Computed values

* cubic W3Ir in Pm-3n: PET-OMat-S (machine-learned potential) enthalpy of formation 0.00 eV/atom
* delta-cesium lead iodide in Pnma, on the r2SCAN+rVV10 structure: mBJ computed direct gap E_g^dir 3.20 eV
* triclinic NbV3O10 in P1: PET-MAD-S 1.6 (machine-learned potential) V/N 13.0 Å3/atom
* tetragonal AgHg2InTe4 in I-42m: r²SCAN+rVV10 enthalpy of formation -0.24 eV/atom
* tetragonal ordered Sn0.5Ge0.5Se2 in P-42c: r²SCAN+rVV10 and r²SCAN mean longitudinal optical phonon energy 19 meV
* orthorhombic La5BiSe4 in Immm: r²SCAN+rVV10 mean imaginary part of the interband dielectric function from 800 to 2500 nm 6.8
* monoclinic Sn6AsTe3S2 (010) in C2/m, 12.7 Å film: DFT-PBEsol γ_surf 0.29 J/m^2
* In3SbSe2 in I4/mmm, (110) surface: r²SCAN+rVV10 γ_surf 0.42 J/m^2